First-principles data

Q: What does r²SCAN give for Pd$_{8}$Au$_{2}$B (Imm2)?
A: The unscreened plasma frequency is 4.06 eV, the rms electron group velocity at E$_{F}$ is 3.90 ×10⁵ m/s, the ρ$_{0}$ × λ is 13.5 ×10⁻¹⁶ Ω m², the lowest Drude plasma frequency is 3.33 eV, the ω$_{p}$,max is 4.84 eV and the ρλ along the most favorable axis is 9.38 ×10⁻¹⁶ Ω m².

Q: What does r²SCAN give for CrPd$_{4}$Au (C2/m)?
A: The unscreened plasma frequency is 3.65 eV, the rms electron group velocity at E$_{F}$ is 2.88 ×10⁵ m/s, the ρ$_{0}$ × λ is 13.2 ×10⁻¹⁶ Ω m², the lowest Drude plasma frequency is 3.14 eV, the ω$_{p}$,max is 3.89 eV and the ρλ along the most favorable axis is 11.6 ×10⁻¹⁶ Ω m².

Q: What does r²SCAN give for Zr2Ir12Si7 (P-3)?
A: The unscreened plasma frequency is 1.26 eV, the rms electron group velocity at E$_{F}$ is 2.46 ×10⁵ m/s, the ρ$_{0}$ × λ is 84.1 ×10⁻¹⁶ Ω m², the lowest Drude plasma frequency is 1.04 eV, the ω$_{p}$,max is 1.60 eV and the ρλ along the most favorable axis is 53.8 ×10⁻¹⁶ Ω m².

Q: What does r²SCAN give for BaRhN (P4$_{2}$/mmc)?
A: The unscreened plasma frequency is 4.74 eV, the rms electron group velocity at E$_{F}$ is 7.23 ×10⁵ m/s, the ρ$_{0}$ × λ is 16.2 ×10⁻¹⁶ Ω m², the lowest Drude plasma frequency is 0.69 eV, the ω$_{p}$,max is 5.79 eV and the ρλ along the most favorable axis is 10.9 ×10⁻¹⁶ Ω m².

Q: What does r2SCAN+U give for Ce$_{3}$TaO$_{6}$Br$_{3}$ (P6$_{3}$/m)?
A: The unscreened plasma frequency is 0.22 eV, the rms electron group velocity at E$_{F}$ is 0.14 ×10⁵ m/s, the ρ$_{0}$ × λ is 172 ×10⁻¹⁶ Ω m², the lowest Drude plasma frequency is 0.20 eV, the ω$_{p}$,max is 0.23 eV and the ρλ along the most favorable axis is 171 ×10⁻¹⁶ Ω m².

Task: estimate the r2SCAN+rVV10 result for SrCaBi$_{2}$ (P4/mmm).
Answer: unscreened plasma frequency 6.16 eV, rms electron group velocity at E$_{F}$ 11.7 ×10⁵ m/s, ρ$_{0}$ × λ 15.5 ×10⁻¹⁶ Ω m², lowest Drude plasma frequency 1.92 eV, ω$_{p}$,max 7.42 eV and ρλ along the most favorable axis 10.8 ×10⁻¹⁶ Ω m²

Task: estimate the r2SCAN+rVV10 result for K$_{2}$MnS$_{3}$ (Cmcm).
Answer: unscreened plasma frequency 0.79 eV, rms electron group velocity at E$_{F}$ 3.22 ×10⁵ m/s, ρ$_{0}$ × λ 294 ×10⁻¹⁶ Ω m², lowest Drude plasma frequency 0.06 eV, ω$_{p}$,max 1.33 eV and ρλ along the most favorable axis 105 ×10⁻¹⁶ Ω m²

Task: estimate the r²SCAN result for Ba$_{4}$SrIr (C2/c).
Answer: unscreened plasma frequency 1.44 eV, rms electron group velocity at E$_{F}$ 2.18 ×10⁵ m/s, ρ$_{0}$ × λ 57.3 ×10⁻¹⁶ Ω m², ω$_{p}$,max 1.78 eV and ρλ along the most favorable axis 39.9 ×10⁻¹⁶ Ω m²

Task: estimate the r²SCAN result for Ba$_{3}$Pt$_{4}$In$_{2}$ (C2/m).
Answer: unscreened plasma frequency 3.07 eV, rms electron group velocity at E$_{F}$ 5.32 ×10⁵ m/s, ρ$_{0}$ × λ 28.8 ×10⁻¹⁶ Ω m², lowest Drude plasma frequency 2.26 eV, ω$_{p}$,max 3.62 eV and ρλ along the most favorable axis 21.3 ×10⁻¹⁶ Ω m²

Q: What does r²SCAN give for MgAg$_{6}$In (Amm2)?
A: The unscreened plasma frequency is 7.28 eV, the rms electron group velocity at E$_{F}$ is 11.2 ×10⁵ m/s, the ρ$_{0}$ × λ is 11.2 ×10⁻¹⁶ Ω m², the lowest Drude plasma frequency is 6.58 eV, the ω$_{p}$,max is 8.11 eV and the ρλ along the most favorable axis is 9.25 ×10⁻¹⁶ Ω m².

Q: What does r²SCAN give for Sr2PdAuP2 (P-6m2)?
A: The unscreened plasma frequency is 3.77 eV, the rms electron group velocity at E$_{F}$ is 8.24 ×10⁵ m/s, the ρ$_{0}$ × λ is 28.7 ×10⁻¹⁶ Ω m², the lowest Drude plasma frequency is 0.19 eV, the ω$_{p}$,max is 4.62 eV and the ρλ along the most favorable axis is 19.1 ×10⁻¹⁶ Ω m².

Task: estimate the r²SCAN result for TiNi$_{6}$Ge (P4/mmm).
Answer: unscreened plasma frequency 2.25 eV, rms electron group velocity at E$_{F}$ 2.75 ×10⁵ m/s, ρ$_{0}$ × λ 30.2 ×10⁻¹⁶ Ω m², lowest Drude plasma frequency 2.19 eV, ω$_{p}$,max 2.37 eV and ρλ along the most favorable axis 27.6 ×10⁻¹⁶ Ω m²